DFT-PBEsol run on trigonal Cu5Co7 in No. 156 finished: magnetic moment = 0.95 μB per atom
DFT (r2SCAN) run on monoclinic Cu2GaAlO4 in No. 10 finished: magnetic moment = 0.00 μB per atom